Simulation summary

[r²SCAN+rVV10] Cd3I2 (P-3m1): volume of the unit cell (5 atoms) = 186.8 Å³
[PET-OMat-S (machine-learned potential)] hexagonal FeS (P6₃/mmc): volume of the unit cell (Z = 2) = 48.89 Å³
[r²SCAN] orthorhombic Pb₂HfSnO₆ (Pmm2): volume of the unit cell (10 atoms) = 140.1 Å³, volume per atom = 14.01 Å³
[PBEsol] tetragonal Nb₄N₃: volume of the unit cell = 163.0 Å³, number of atoms in the cell = 14